DFT results

Nb3F7 (Cmce, #64); r2SCAN+rVV10; magnetic moment 0.00 μB/formula unit
KEuPd5Zn5 (Cmm2); PBEsol (remark: another spin order may be lower); magnetic moment 6.89 μB/formula unit
MnP-type CrP; PBEsol; magnetic moment 0.00 μB/formula unit
Li3Ca4Zn5 (P-6m2, #187); PBE; magnetic moment 0.00 μB/formula unit
Cu2FeSnSe4 (I-42m, #121); LDA (remark: not the ground state); magnetic moment 3.66 μB/formula unit
Be2B3C2N7 (P1, #1); rev-vdW-DF2; magnetic moment 0.00 μB/formula unit
perovskite SrBiO3; HSE06; magnetic moment 0.00 μB/formula unit
Cu2GaMnSe4 (I-42m, #121); LDA; magnetic moment 4.0 μB/formula unit
CuGa (P6/mmm, #191); r²SCAN; magnetic moment 0.00 μB/formula unit
PdZrTe4 (P2/m, #10); r2SCAN+rVV10; magnetic moment 0.00 μB/formula unit
NdMnO4 (I4_1/amd, #141); r²SCAN (remark: 4f moments left out); magnetic moment 0.00 μB/formula unit
EuH2 (Pnma, #62); mBEEF; magnetic moment 7.00 μB/formula unit
Ag2PdBr6 (Fddd); r²SCAN; magnetic moment 0.00 μB/formula unit
CsBiO2 (C2/c, #15); HSE06; magnetic moment 0.00 μB/formula unit
Fe4Rh3 (I4/mmm, #139); r²SCAN; magnetic moment 15.16 μB/formula unit
VTlF3 (Pm-3m, #221); PBEsol; magnetic moment 0.00 μB/formula unit
Th2TaOs5B2O2 (I4/mmm, #139); r²SCAN (remark: the magnetic order is undecided); magnetic moment 0.51 μB/formula unit
Pd3Ni3Cd2 (Pmmm); PBEsol (remark: another spin order may be lower); magnetic moment 1.82 μB/formula unit
rhombohedral FeF3 (R-3c, #167); PBE; magnetic moment 0.00 μB/formula unit
Cu2GaAlTe4 (I-42m, #121); r²SCAN; magnetic moment 0.00 μB/formula unit
Mn3CoH5 (C2/c); r²SCAN; magnetic moment 0.00 μB/formula unit
TiS2 (P-3m1, #164); r²SCAN; magnetic moment 0.00 μB/formula unit
NaCu3S3 (P-31m, #162); r²SCAN; magnetic moment 0.00 μB/formula unit
Ta2FeCu (P4/mmm, #123); PBEsol+SOC (remark: another spin order may be lower); magnetic moment 0.98 μB/formula unit
BaIn2ZrSe6 (Pnma, #62); r²SCAN; magnetic moment 0.00 μB/formula unit
BaPdCu (P-6m2, #187); r2SCAN+rVV10; magnetic moment 0.00 μB/formula unit
SmGaSe2 (Pm, #6); HISS (remark: another spin order may be lower); magnetic moment 5.01 μB/formula unit
CsTe4 (P2_1/c, #14); r²SCAN; magnetic moment 0.00 μB/formula unit
CoNi5O6 (P-3m1); PBEsol (remark: another spin order may be lower); magnetic moment 1.00 μB/formula unit
HfTaSe4 (P2/m, #10); r2SCAN+D4; magnetic moment 0.00 μB/formula unit
FeNi2S4 (C2/m, #12); PBEsol; magnetic moment 0.36 μB/formula unit
C12H8Br2MnN4 (Pnnm, #58); r2SCAN+rVV10; magnetic moment 0.00 μB/formula unit